orthorhombic protactinium uranium selenide (Pa2U2Se7) (space group #44) was studied in DFT-r2SCAN, where its total magnetic moment equals 0.00 μB per formula unit.
Within DFT-PBE, LuF3 (space group R-3) is found to have a net moment per formula unit of 0.00 μB.
spinel CuGa2O4 (space group Fd-3m) was studied in PBEsol+SOC (remark: another spin order may be lower), where its M_tot equals 0.99 μB per formula unit.
Within sX-LDA, double perovskite Ba2ErBiO6 (remark: doubtful: the run may have ended in a false, metastable or unconverged electronic or spin state; another spin order may be lower) is found to have a magnetic moment of 3.05 μB per formula unit.